At the DD-RSH-CAM level, Nb on Ti's site in PbTiO3 (C2/c) (site 4e at 0 0.7 0.25) shows a (0/+) charge transition level above the VBM of 3.63 eV, a (0/+) charge transition level below the CBM of 1.11 eV, a (-/0) charge transition level above the VBM of 4.65 eV and a (-/0) charge transition level below the CBM of 0.10 eV.